First-principles data

| Crystal | Symmetry | Theory | Sommerfeld constant γ [mJ/(mol K²)] |
|---|---|---|---|
| tetragonal Ti3NbN4 | I4/mmm, #139 | PBEsol with the coupling to phonons | 15.76 |